{"formula": "La(CO3)(OH)", "sg": "P2_12_12_1", "xc": "r2SCAN", "constant-volume heat capacity (Cv, 50 K) [J/(mol K)]": 21.7, "constant-volume heat capacity (Cv, 100 K) [J/(mol K)]": 53.9, "constant-volume heat capacity (Cv, 200 K) [J/(mol K)]": 88.9, "constant-volume heat capacity (Cv, 298 K) [J/(mol K)]": 108.5, "constant-volume heat capacity (Cv, 600 K) [J/(mol K)]": 140.7, "constant-volume heat capacity (Cv, 1000 K) [J/(mol K)]": 156.1}
{"formula": "Sc3As2", "sg": "Pnma", "xc": "r2SCAN", "constant-volume heat capacity (Cv, 50 K) [J/(mol K)]": 25.5, "constant-volume heat capacity (Cv, 100 K) [J/(mol K)]": 72.0, "constant-volume heat capacity (Cv, 200 K) [J/(mol K)]": 107.0, "constant-volume heat capacity (Cv, 298 K) [J/(mol K)]": 116.0, "constant-volume heat capacity (Cv, 600 K) [J/(mol K)]": 122.5, "constant-volume heat capacity (Cv, 1000 K) [J/(mol K)]": 124.0}